According to PET-OMAD-S (machine-learned potential), CsCl-type MgRh has an aggregate compressional wave velocity VP of 5.330 km/s, a polycrystalline transverse sound velocity of 2.945 km/s and an elastic Debye temperature θD of 399.5 K.